DFT results

| Crystal | Space group | Method | Result |
|---|---|---|---|
| LuPaPt2 | Pmc2_1 | DFT-r2SCAN | unit-cell volume (Z = 2) 171.1 Å³; volume per atom 21.39 Å³ |
| WRuCuAl | Pmmm | DFT-r2SCAN | unit-cell volume (4 atoms) 55.80 Å³ |
| K3TaSe3S | Cm | N12 | unit-cell volume (Z = 2) 521.4 Å³ |
| NbRu2Al | P4/mmm | DFT-r2SCAN | unit-cell volume (Z = 1) 58.34 Å³ |
| TlH2F | P4/mmm | DFT-PBEsol | unit-cell volume (Z = 1) 65.33 Å³; volume per atom 16.33 Å³ |
| La3GaBr3 | Pm-3m | r2SCAN+rVV10 | unit-cell volume 227.7 Å³; number of atoms in the cell 7; volume per atom 32.53 Å³ |
| TiMoNiAl | F-43m | DFT (LDA) | unit-cell volume 214.5 Å³; number of formula units Z 4; volume per atom 13.41 Å³ |
| Fe | Fm-3m | DFT-PBEsol | unit-cell volume (4 atoms) 39.66 Å³ |
| TiV2C2 | Immm | r2SCAN+D3(BJ) | unit-cell volume (Z = 2) 108.8 Å³ |
| Ba3Zn2O5 | C2/c | DFT-r2SCAN | unit-cell volume (120 atoms) 2120 Å³ |
| Sr2SnRuO6 | C2/m | MACE-MPA-0 (machine-learned potential) | unit-cell volume (Z = 2) 265.4 Å³ |
| AgAl5Te8 | F-43m | DFT-PBE | unit-cell volume (56 atoms) 1610 Å³ |